First-principles data

crystal; space group; system; method; remark; Seebeck coefficient at 300 K (doping 1e+18 per cm³) [μV/K]; Seebeck coefficient at 300 K (doping 1e+19 per cm³) [μV/K]; Seebeck coefficient at 300 K (doping 1e+20 per cm³) [μV/K]; Seebeck coefficient at 300 K (doping 1e+21 per cm³) [μV/K]
Ba₂InAlO₅; P6₃/mmc; hole transport; r2SCAN+SOC; -; 718; 521; 330; 156
NaIO3; Pnma; electrons; r2SCAN+SOC; -; -606; -409; -217; -70
K3Nb3O6(BO3)2; P31m; electrons; HSE06+SOC; -; -459; -266; -108; -35
strontium magnesium fluoride (SrMgF₄); Cmcm; hole transport; HSE06+SOC; The holes are so heavy that they may hop rather than move in bands, which the calculation assumes; 810; 612; 413; 215